compound, space group, functional, ⁷Li nuclear quadrupole resonance frequency [MHz], ⁷Li quadrupolar coupling constant [MHz]
BF5Li2, I41/amd, DFT (r2SCAN), 0.139, 0.269
LiSi, I41/a, DFT (r2SCAN), 0.026, 0.046
LaLi3MoN4, I222, DFT (r2SCAN), 0.162, 0.305